DFT results

compound & space group & method & imaginary part of the interband dielectric function at 3 eV & imaginary part of the interband dielectric function at 5 eV \\
\hline
FeCo$_3$Ir$_4$ & I4/mmm, No. 139 & DFT (r2SCAN) & 15 & 7.3 \\